First-principles data

tetragonal PbMgSe2 (lead magnesium selenide) in P4/mmm
functional: r2SCAN
volume of the unit cell: 187.0 Å³
number of atoms in the cell: 8

trigonal PtSn4 intermetallic in P3121
functional: PBEsol
cell volume: 356.0 Å³
number of formula units Z: 3

TaCoNi2 in P4/mmm
functional: PBEsol
unit cell volume: 47.04 Å³
number of formula units Z: 1

orthorhombic Ca6Ni3Pd2Rh intermetallic in Immm
functional: HSE06
cell volume V: 497.7 Å³
number of formula units Z: 2

monoclinic Sn5ZnO6 (tin zinc oxide) in Pm
functional: r²SCAN+D3(BJ)
cell volume (Z = 1): 206.9 Å³

trigonal Fe7Al2 intermetallic in P-3m1
functional: PBEsol
unit cell volume: 102.0 Å³
number of formula units Z: 1
volume per atom: 11.33 Å³

tetragonal In2Te5 (diindium pentatelluride) in I4/m
functional: PET-OMAD-S (machine-learned potential)
volume of the conventional unit cell: 464.3 Å³
number of formula units Z: 2
volume per atom: 33.16 Å³

hexagonal Na2Si4O9 (sodium tetrasilicate) in P63/m
functional: r²SCAN+rVV10
conventional cell volume (30 atoms): 333.0 Å³

ZnLa3O in Pm-3m
functional: SG4
volume of the unit cell (Z = 1): 121.0 Å³

cubic zirconia
functional: r2SCAN
unit-cell volume (12 atoms): 131.8 Å³

1T-titanium diselenide in P-3m1
functional: LDA
cell volume (Z = 1): 60.29 Å³

rock-salt potassium hydride
functional: r²SCAN+D3(BJ)
volume of the unit cell: 176.0 Å³
number of atoms in the cell: 8